Simulation summary

When AuKNpS3 (Cmcm, #63) is calculated with HSE06, the calculated band gap is 2.00 eV.

When HfPd2Zn3 (P4mm, #99) is calculated with r2SCAN, the average Bader volume per Hf atom is 14.8 Å3, the average Bader volume per Pd atom is 18.5 Å3 and the average Bader volume per Zn atom is 13.4 Å3.